Calculated properties

Compound; Symmetry; Method; EOM-CCSD average energy of the F-centre absorption band [eV]; EOM-CCSD excitation energy of the lowest F-center sub-band [eV]; F-centre absorption band splitting by equation-of-motion CCSD [eV]
K4MgF6; R-3c; EOM-CCSD; 3.74; 3.512; 0.59